DFT results

We ran PBE on cubic Pt<sub>2</sub>BeZn in Fm-3m, no. 225 and found that its cell volume (Z = 4) is 211.4 Å³.

We ran PET-OMat-S+D3(BJ) (machine-learned potential) on trigonal HfZrSnSe<sub>6</sub> in P312, no. 149 and found that its cell volume (9 atoms) is 224.8 Å³.

When cubic HfGa<sub>31</sub>Sb<sub>32</sub> in P-43m, no. 215 is calculated with r2SCAN+rVV10, the cell volume is 1836 Å³ and the number of formula units Z is 1.

We ran PBEsol on orthorhombic Zr<sub>3</sub>W<sub>3</sub>Ir<sub>2</sub> in Pmm2, no. 25 and found that its cell volume is 135.9 Å³ and its number of atoms in the cell is 8.

We ran r²SCAN on tetragonal MgAu<sub>4</sub>Al<sub>3</sub> in I4/mmm, no. 139 and found that its cell volume (16 atoms) is 261.8 Å³.

We ran r²SCAN on trigonal Hf<sub>3</sub>TaN<sub>2</sub> in P-3m1, no. 164 and found that its cell volume (Z = 2) is 178.2 Å³.

We ran OFR2 on tetragonal BeZn<sub>2</sub> in P4/mmm, no. 123 and found that its cell volume (Z = 1) is 40.17 Å³ and its volume per atom is 13.39 Å³.

When filled β-cristobalite-type CsTaN<sub>2</sub> is calculated with HSE06, the cell volume is 700.6 Å³ and the number of formula units Z is 8.

When Zr3HfTi2Ge2Si in Amm2 is calculated with HSE06, the cell volume is 331.3 Å³ and the number of formula units Z is 2.

We ran PET-OMat-S (machine-learned potential) on 10H-carborundum in P3m1, no. 156 and found that its cell volume (Z = 10) is 209.7 Å³.

We ran PBE+U on monoclinic Cu<sub>2</sub>CrMnO<sub>4</sub> in C2/c, no. 15 and found that its cell volume (Z = 4) is 369.9 Å³.

We ran r2SCAN+rVV10 on monoclinic HgBe<sub>2</sub>Te<sub>3</sub> in Cc, no. 9 and found that its cell volume is 620.6 Å³, its number of formula units Z is 4 and its volume per atom is 25.86 Å³.

We ran r²SCAN on NiAs-type PtSb in P6<sub>3</sub>/mmc, no. 194 and found that its cell volume (4 atoms) is 83.60 Å³.

We ran PBEsol on orthorhombic sodium bismuth disulfide in Cmmm, no. 65 and found that its cell volume (Z = 8) is 746.7 Å³ and its volume per atom is 23.33 Å³.

We ran HSE06 on monoclinic NaLa<sub>2</sub>TlS<sub>4</sub> in P2/m, no. 10 and found that its cell volume is 223.1 Å³ and its number of atoms in the cell is 8.

When cubic FeCo<sub>2</sub>Si in Fm-3m, no. 225 is calculated with PBEsol, the cell volume (16 atoms) is 172.4 Å³ and the volume per atom is 10.78 Å³.

When Cd3SeS2 in Imm2 is calculated with r²SCAN, the cell volume is 317.8 Å³, the number of formula units Z is 2 and the volume per atom is 26.48 Å³.

When monoclinic La<sub>6</sub>C<sub>2</sub>Cl<sub>7</sub> in C2/m, no. 12 is calculated with r2SCAN+rVV10, the cell volume is 810.0 Å³ and the number of atoms in the cell is 30.

When K2Ta2O5 in P4/mmm is calculated with r²SCAN, the cell volume (9 atoms) is 126.5 Å³ and the volume per atom is 14.06 Å³.

When hexagonal Ag<sub>2</sub>AuV<sub>3</sub>S<sub>6</sub> in P-62m, no. 189 is calculated with r²SCAN, the cell volume is 207.6 Å³ and the number of atoms in the cell is 12.

When BaAg2MnO6 in Pnma is calculated with r²SCAN, the cell volume is 610.4 Å³ and the number of atoms in the cell is 40.

When triclinic In<sub>2</sub>Ga<sub>2</sub>Al<sub>2</sub>Sb<sub>5</sub>As in P1, no. 1 is calculated with LDA, the cell volume is 344.6 Å³, the number of atoms in the cell is 12 and the volume per atom is 28.72 Å³.

We ran r2SCAN+D4 on rhombohedral Bi<sub>3</sub>AsS<sub>3</sub> in R3m, no. 160 and found that its cell volume (hexagonal axes) is 593.7 Å³ and its number of formula units Z is 3.

We ran r²SCAN on cubic ordered Ge<sub>0.5</sub>Sn<sub>0.5</sub>O<sub>2</sub> in F-43m, no. 216 and found that its cell volume (24 atoms) is 592.8 Å³ and its volume per atom is 24.70 Å³.